formula, space group, system, functional, remark, result
tetragonal YFeNiGe2, I-4m2, -, r2SCAN, -, mean Bader charge (Y) 1.73 e; mean Bader charge (Fe) 0.07 e; mean Bader charge (Ni) -0.39 e; mean Bader charge (Ge) -0.71 e
orthorhombic Ba3AlAs3, Cmce, -, r2SCAN, -, magnetic moment 0.0 μB per atom
hexagonal HfRhGa, P-62m, dilute Mn dopant, r2SCAN, it replaces Rh; with a chemical potential of -1.41 eV for the replaced atom, heat of solution from its element 0.20 eV
SnSi3, Imm2, -, r2SCAN, -, lowest optical phonon at the zone centre (negative if imaginary) 50.78 cm⁻¹
hexagonal SrRu2Al9, P6/mmm, -, r2SCAN, -, calculated band gap 0.0 eV
triclinic Ti2Mo8AlNi, P-1, at 3 GPa, r2SCAN, -, calculated band gap 0.0 eV
KZnPO4, Pna21, -, r2SCAN, -, energy above hull 10 meV/atom; cohesive energy 4.75 eV/atom; density 3.26 g/cm³
MnZn2H5, Imm2, -, r2SCAN, -, "electrons per atom (filled shells, Mn 3d) 6.5; band centre from the valence band top (filled shells, Mn 3d) -1.79 eV; electrons per atom (filled shells, Zn 3d) 10; band centre from the valence band top (filled shells, Zn 3d) -7.34 eV; electrons per atom (filled shells, H 1s) 1.4; band centre from the valence band top (filled shells, H 1s) -5.76 eV"
orthorhombic RbTa3O6(TeO3)2, Pbcm, -, r2SCAN, -, nearest neighbours (Ta–O) 1.85 Å; nearest neighbours (Te–O) 1.88 Å; nearest neighbours (Rb–O) 2.98 Å
C6H9Cl3O, P21/c, -, r²SCAN+rVV10, -, mean Bader basin volume (C) 8.2 Å³; mean Bader basin volume (H) 6.8 Å³; mean Bader basin volume (O) 18.0 Å³; mean Bader basin volume (Cl) 28.8 Å³
Ba2Re6S11, R-3c, -, r2SCAN, -, hole mass (in the ab plane) 1.6 m_e; hole mass (along c) 1.3 m_e
Mg2Au3Al, Cmmm, -, r2SCAN, -, width of hyperbolic range 0.00 eV; mean interband ε2 from 800 to 2500 nm 44